Computed values

Crystal & Symmetry & Functional & Result \\
\hline
cadmium gallate spinel & - & GFN1-xTB (tight binding) & cell volume V (Z = 8) 688.4 Å³ \\
K2LiVO4 & C2/m & r2SCAN & cell volume (Z = 4) 480.6 Å³ \\
Sr2ZnAs2 & P3m1 & PBEsol & cell volume (5 atoms) 143.4 Å³ \\
CuMgKC$_{4}$ & P4$_{2}$22, no. 93 & r2SCAN & volume of the conventional unit cell 265.9 Å³; number of formula units Z 2 \\